First-principles data

Compound, Space group, System, Theory, Ir isomer shift δ (vs. Ir metal) [mm/s]
IrBiY2O8, Cmmm, iridium-193 Mössbauer spectra, DFT-r2SCAN, 0.25